Calculated properties

The (11-20) surface of Ag3Al in P-6m2 (4.3 Å film) was studied in PET-OMat-S (machine-learned potential), where its specific surface energy equals 0.93 J m⁻².
Within r2SCAN+rVV10, the Rb₃(SeH)Se (102) surface in P2₁/c is found to have a specific surface energy of 0.30 J m⁻².
The (100) surface of Sr2ZnGe2O7 in P-421m (ending in O over Sr) was studied in DFT-r2SCAN, where its specific surface energy equals 1.14 J m⁻².
the Bi₄Te₅S (101̄4) surface in R3̄m was studied in r2SCAN+rVV10, where its specific surface energy equals 0.52 J m⁻².
the CaSe₂ (511) surface in Pa3̄ was studied in DFT-r2SCAN, where its specific surface energy equals 0.51 J m⁻².
Within DFT-r2SCAN, the (102) surface of LiSi2BO6 in I-42d (remark: may be polar) is found to have a specific surface energy of 1.23 J m⁻².
the Fe₁₄CoSi (110) surface in Cmmm was studied in DFT-r2SCAN, where its specific surface energy equals 2.53 J m⁻².
the wurtzite MgTe (112̄0) surface (outermost layer MgTe, subsurface MgTe) was studied in r2SCAN+rVV10, where its specific surface energy equals 0.44 J m⁻².
The (20-1) surface of Ir2Si2O7 in C2/m was studied in DFT-r2SCAN, where its specific surface energy equals 1.28 J m⁻².
Within N12, the BaGa₃Al (100) surface in I4mm (film 6.8 angstroms in thickness) (remark: doubtful: it includes the strain energy of another functional's geometry) is found to have a specific surface energy of 0.86 J m⁻².
Within r2SCAN+U+rVV10, the (010) surface of La2TiO5 in Pnma is found to have a specific surface energy of 1.03 J m⁻².
The (100) surface of LiZnPS4 in I-4 was studied in DFT-r2SCAN, where its specific surface energy equals 0.33 J m⁻².
Within DFT-HSE06, the (100) surface of Y5PtSe4 in I4/mmm (4.0 Å film) (remark: doubtful: it includes the strain energy of another functional's geometry) is found to have a specific surface energy of 1.01 J m⁻².
the NdCrB₄ (211) surface in Pbam was studied in DFT-r2SCAN, where its specific surface energy equals 2.28 J m⁻².
Within DFT-r2SCAN, the (40-1) surface of Sb2(SO3)2(SO4) in C2/c is found to have a specific surface energy of 0.20 J m⁻².
the PtCu₂Al₂ (112̄0) surface in P3m1 (film 8.1 angstroms in thickness) was studied in HISS+SOC (remark: doubtful: it includes the strain energy of another functional's geometry), where its specific surface energy equals 1.49 J m⁻².
the Mg₆PtAg₅ (132) surface in Cmmm was studied in DFT-r2SCAN, where its specific surface energy equals 0.98 J m⁻².
Within r2SCAN+rVV10, the A15 Nb₃Au (100) surface is found to have a specific surface energy of 2.65 J m⁻².
Within DFT-r2SCAN, the Hf₅TlPbB₈ (0001) surface in P3m1 is found to have a specific surface energy of 0.33 J m⁻².
Within r2SCAN+rVV10, the NaMoSeS (011̄) surface in P1̄ (remark: may be polar) is found to have a specific surface energy of 0.75 J m⁻².
the ScPdIn₂ (001) surface in Cmcm (film 3.6 angstroms in thickness) was studied in DFT-HSE06 (remark: doubtful: it includes the strain energy of another functional's geometry), where its specific surface energy equals 1.37 J m⁻².
the Pd₅Au₂Sb (101) surface in I4/mmm was studied in DFT-r2SCAN, where its specific surface energy equals 1.36 J m⁻².
The (21-34) surface of Sc3GaO6 in R-3 was studied in DFT-r2SCAN, where its specific surface energy equals 1.44 J m⁻².
the Gd₃Ir (001) surface in Pnma (outermost layer 2 Gd, subsurface Gd) was studied in DFT-r2SCAN, where its specific surface energy equals 1.23 J m⁻².